DFT results

## Rb2CuFe(CN)6 (#139)
r2SCAN results
energy above the hull (EAH): 141 meV/atom
cohesive energy: 5.34 eV per atom
volumetric mass density: 2.71 g/cm^3

## La6MgSn2S14 (#143)
r2SCAN results
energy above the hull (EAH): 0.0 meV/atom
cohesive energy: 5.12 eV per atom
volumetric mass density: 4.55 g/cm^3
formation enthalpy with spin-orbit coupling: -1.938 eV per atom

## rubidium tetrathiotungstate (#62)
r²SCAN+rVV10 results
energy above the hull (EAH): 0.0 meV/atom
cohesive energy: 4.36 eV per atom
volumetric mass density: 3.85 g/cm^3
formation enthalpy with spin-orbit coupling: -1.160 eV per atom

## CsSnIBr2 perovskite (#123)
r²SCAN+rVV10 results
energy above the hull (EAH): 20 meV/atom
cohesive energy: 2.97 eV per atom
volumetric mass density: 4.34 g/cm^3
formation enthalpy with spin-orbit coupling: -1.231 eV per atom

## C16H12BrNO3 (#2)
r²SCAN+rVV10 results
energy above the hull (EAH): 248 meV/atom
cohesive energy: 5.21 eV per atom
volumetric mass density: 1.74 g/cm^3

## C14H14O2Se2 (P-1)
r²SCAN+rVV10 results
energy above the hull (EAH): 186 meV/atom
cohesive energy: 4.86 eV per atom
volumetric mass density: 1.93 g/cm^3

## BaBi2S4 (P-6)
r²SCAN+rVV10 results
energy above the hull (EAH): 0.0 meV/atom
cohesive energy: 3.89 eV per atom
volumetric mass density: 6.02 g/cm^3
formation enthalpy with spin-orbit coupling: -0.991 eV per atom

## As2S3O12 (P21/c)
r²SCAN+rVV10 results
energy above the hull (EAH): 0.0 meV/atom
cohesive energy: 4.20 eV per atom
volumetric mass density: 3.14 g/cm^3

## YCuGeTe3 (Pnma)
r²SCAN+rVV10 results
energy above the hull (EAH): 128 meV/atom
cohesive energy: 3.97 eV per atom
volumetric mass density: 6.12 g/cm^3
formation enthalpy with spin-orbit coupling: -0.623 eV per atom

## K4Mg2SnGe (#38)
r2SCAN results
energy above the hull (EAH): 23 meV/atom
cohesive energy: 1.95 eV per atom
volumetric mass density: 2.22 g/cm^3
formation enthalpy with spin-orbit coupling: -0.203 eV per atom

## AgMgAlF6 (P-31c)
r2SCAN results
energy above the hull (EAH): 39 meV/atom
cohesive energy: 4.73 eV per atom
volumetric mass density: 3.90 g/cm^3

## C14H13ClCuN2O6 (#2)
r²SCAN+rVV10 results
energy above the hull (EAH): 214 meV/atom
cohesive energy: 5.00 eV per atom
volumetric mass density: 1.89 g/cm^3

## C8H19N2O2PS2 (P-1)
r²SCAN+rVV10 results
energy above the hull (EAH): 116 meV/atom
cohesive energy: 4.18 eV per atom
volumetric mass density: 1.41 g/cm^3

## kieserite-type NiSeO4·H2O
r²SCAN+U results
energy above the hull (EAH): 0.0 meV/atom
volumetric mass density: 3.91 g/cm^3
measured: density = 3.932 g/cm³ (298 K, X-ray density, X-ray powder diffraction)

## C11H8BrN3O (#2)
r²SCAN+rVV10 results
energy above the hull (EAH): 286 meV/atom
cohesive energy: 5.15 eV per atom
volumetric mass density: 1.87 g/cm^3

## Bi5O7I (#12)
r²SCAN+rVV10 results
energy above the hull (EAH): 12 meV/atom
cohesive energy: 3.93 eV per atom
volumetric mass density: 8.76 g/cm^3
formation enthalpy with spin-orbit coupling: -1.141 eV per atom

## Rb2ZnSn (#63)
r2SCAN results
energy above the hull (EAH): 0.0 meV/atom
cohesive energy: 1.79 eV per atom
volumetric mass density: 3.73 g/cm^3
formation enthalpy with spin-orbit coupling: -0.235 eV per atom

## Ba2CaMnFe2F14 (#15)
r²SCAN+U results
energy above the hull (EAH): 0.0 meV/atom
volumetric mass density: 4.48 g/cm^3

## KY(SO4)2 (R-3)
r2SCAN results
energy above the hull (EAH): 19 meV/atom
cohesive energy: 5.05 eV per atom
volumetric mass density: 3.09 g/cm^3

## Hg2PBr (#51)
r²SCAN+rVV10 results
energy above the hull (EAH): 22 meV/atom
cohesive energy: 1.88 eV per atom
volumetric mass density: 7.47 g/cm^3
formation enthalpy with spin-orbit coupling: -0.271 eV per atom

## Cu6WSiS8 (P63mc)
r2SCAN results
energy above the hull (EAH): 0.0 meV/atom
cohesive energy: 4.27 eV per atom
volumetric mass density: 4.77 g/cm^3
formation enthalpy with spin-orbit coupling: -0.535 eV per atom
cohesive energy E_c including the spin-orbit interaction: 4.23 eV per atom

## LiPuO2 (#14)
r²SCAN+U results
energy above the hull (EAH): 33 meV/atom
volumetric mass density: 8.14 g/cm^3

## Y3CuO6 (#2)
r2SCAN results
energy above the hull (EAH): 20 meV/atom
cohesive energy: 6.40 eV per atom
volumetric mass density: 5.50 g/cm^3

## K3InF6 (P21/c)
r2SCAN results
energy above the hull (EAH): 0.0 meV/atom
cohesive energy: 4.02 eV per atom
volumetric mass density: 3.26 g/cm^3

## zinc tetracyanoborate (#164)
r²SCAN+rVV10 results
energy above the hull (EAH): 556 meV/atom
cohesive energy: 5.80 eV per atom
volumetric mass density: 1.73 g/cm^3

## Mn4(C2O4)(PO4)2·2H2O (P21/c)
r²SCAN+U+rVV10 results
energy above the hull (EAH): 39 meV/atom
volumetric mass density: 2.98 g/cm^3

## LiICl6 (#12)
r²SCAN+rVV10 results
energy above the hull (EAH): 46 meV/atom
cohesive energy: 2.08 eV per atom
volumetric mass density: 2.84 g/cm^3
formation enthalpy with spin-orbit coupling: -0.707 eV per atom

## Na5Pr4Si4O16F (#82)
r2SCAN results
remark: 4f levels left out
energy above the hull (EAH): 0.0 meV/atom
volumetric mass density: 4.46 g/cm^3

## NaHg2GaCl4 (#1)
r²SCAN+rVV10 results
energy above the hull (EAH): 102 meV/atom
cohesive energy: 2.53 eV per atom
volumetric mass density: 4.75 g/cm^3
formation enthalpy with spin-orbit coupling: -1.145 eV per atom

## CsRbSr2As2 (#99)
r²SCAN+rVV10 results
energy above the hull (EAH): 16 meV/atom
cohesive energy: 2.93 eV per atom
volumetric mass density: 3.79 g/cm^3

## Rb2CrPu3O12 (#12)
r²SCAN+U results
energy above the hull (EAH): 212 meV/atom
volumetric mass density: 6.27 g/cm^3

## Rb2TiIBr5 (I4mm)
r²SCAN+rVV10 results
energy above the hull (EAH): 6 meV/atom
cohesive energy: 3.34 eV per atom
volumetric mass density: 4.18 g/cm^3
formation enthalpy with spin-orbit coupling: -1.623 eV per atom